At the r2SCAN meta-GGA level, Sr2AlNbO6 (space group Fm-3m) (on the r2SCAN+rVV10 structure) (remark: of the electrons alone, at long wavelengths) shows a refractive index of 2.06 and a birefringence of 0.000.
According to r2SCANh, Sr2Nb2O7 (space group Cmc21) (remark: of the electrons alone, at long wavelengths) has a refractive index of 2.04 and a birefringence of 0.111. Experimentally, Sr2Nb2O7 (Cmc21) has a refractive index of 2.06 (at 589 nm, least principal value).
According to r2SCAN meta-GGA, BaTm2ZnO5 (space group Pnma) (cell and ions relaxed in r2SCAN+rVV10) (remark: of the electrons alone, at long wavelengths) has a refractive index of 2.05 and a birefringence of 0.0175.
According to r2SCAN with independent particles and HSE06's gap, at long wavelengths, cubic barium difluoride (at the r²SCAN equilibrium geometry) has a refractive index of 1.50 and a birefringence of 0.000. As measured, BaF2 (Fm-3m) has a refractive index of 1.49 (at 325 nm).